First-principles data

1. orthorhombic Si2CN4 (Aea2, orthorhombic), substitutional In impurity at the C site: HSE06 (remark: further charges may be stable) emission width at 300 K (electron capture at charge 0) 0.68 eV